{"formula": "Al3Sc2Zn3", "sg": "Pm", "xc": "r2SCAN", "reflectivity (450 nm) [%]": 51, "reflectivity (550 nm) [%]": 60, "reflectivity (633 nm) [%]": 61, "reflectivity (650 nm) [%]": 61}
{"formula": "Al2Au4Mg3", "sg": "C2/m", "xc": "r2SCAN", "reflectivity (450 nm) [%]": 74, "reflectivity (550 nm) [%]": 70, "reflectivity (633 nm) [%]": 69, "reflectivity (650 nm) [%]": 69}
{"formula": "Au2InSn3", "sg": "Ibam", "xc": "r2SCAN", "reflectivity (450 nm) [%]": 68, "reflectivity (550 nm) [%]": 69, "reflectivity (633 nm) [%]": 72, "reflectivity (650 nm) [%]": 74}
{"formula": "RhIrZnIn", "sg": "F-43m", "xc": "r2SCAN", "reflectivity (450 nm) [%]": 50, "reflectivity (550 nm) [%]": 52, "reflectivity (633 nm) [%]": 52, "reflectivity (650 nm) [%]": 52}
{"formula": "AgGe2Pd8", "sg": "Immm", "xc": "r2SCAN", "reflectivity (450 nm) [%]": 56, "reflectivity (550 nm) [%]": 61, "reflectivity (633 nm) [%]": 65, "reflectivity (650 nm) [%]": 66}
{"formula": "PTaV", "sg": "Pnma", "xc": "r2SCAN", "reflectivity (450 nm) [%]": 51, "reflectivity (550 nm) [%]": 55, "reflectivity (633 nm) [%]": 57, "reflectivity (650 nm) [%]": 57}
{"formula": "Au4Ga2Zn", "sg": "R-3m", "xc": "r2SCAN", "reflectivity (450 nm) [%]": 71, "reflectivity (550 nm) [%]": 68, "reflectivity (633 nm) [%]": 70, "reflectivity (650 nm) [%]": 71}
{"formula": "HfNiZn11", "sg": "C2/m", "xc": "r2SCAN", "reflectivity (450 nm) [%]": 55, "reflectivity (550 nm) [%]": 55, "reflectivity (633 nm) [%]": 55, "reflectivity (650 nm) [%]": 55}